r2SCAN+U+rVV10 gives Fe2NaCsI8 (P-3) a maximum spin moment within an atomic sphere of 3.83 Bohr magnetons.